{"formula": "Al4AuPt2", "sg": "C2/m", "xc": "r²SCAN", "mean Bader basin volume (Pt) [Å³]": 32.3, "mean Bader basin volume (Au) [Å³]": 28.0, "mean Bader basin volume (Al) [Å³]": 6.9}
{"formula": "GdO2", "sg": "C2/m", "xc": "r²SCAN", "mean Bader basin volume (Gd) [Å³]": 14.3, "mean Bader basin volume (O) [Å³]": 13.0}
{"formula": "ZnFe4", "sg": "Fmmm", "xc": "r²SCAN", "mean Bader basin volume (Fe) [Å³]": 11.9, "mean Bader basin volume (Zn) [Å³]": 12.7}
{"formula": "GaPd8Te2", "sg": "C2/m", "xc": "r²SCAN", "mean Bader basin volume (Pd) [Å³]": 16.7, "mean Bader basin volume (Ga) [Å³]": 11.7, "mean Bader basin volume (Te) [Å³]": 19.0}
{"formula": "Au5TiSc4", "sg": "P4/mmm", "xc": "r²SCAN", "mean Bader basin volume (Sc) [Å³]": 10.9, "mean Bader basin volume (Ti) [Å³]": 11.5, "mean Bader basin volume (Au) [Å³]": 26.9}